Simulation summary

compound, symmetry, method, result
rhombohedral zinc hexafluorostannate, R-3, PET-MAD-S 1.6+D3(BJ) (machine-learned potential), "cell volume V (hexagonal axes, Z = 3) 308.4 Å³"
triclinic C14H9Cl2N, P-1, r2SCAN+rVV10, cell volume V (52 atoms) 549.6 Å³; volume per atom 10.57 Å³
trigonal cobalt pyroarsenate, P-31m, PBE+U, cell volume V 154.6 Å³; number of atoms in the cell 11; volume per atom 14.05 Å³
orthorhombic thiophosphoryl fluoride, Pnma, r2SCAN+D4, cell volume V 372.8 Å³; number of formula units Z 4; volume per atom 18.64 Å³
monoclinic Cs1 Mn1 O7 V2, P2/c, PBE+U, cell volume V 313.5 Å³; number of formula units Z 2; volume per atom 14.25 Å³
monoclinic Cd1 Pb3 Se1 Te3, Cm, DFT (PBEsol), cell volume V 487.8 Å³; number of formula units Z 2
trigonal Ba1 O6 Sb1 Ta1, P312, MACE-MPA-0 (machine-learned potential), cell volume V 148.4 Å³; number of formula units Z 1
cubic O1 Rh2 Sn1 Ti3, Fd-3m, DFT (PBEsol), cell volume V 1583 Å³; number of formula units Z 16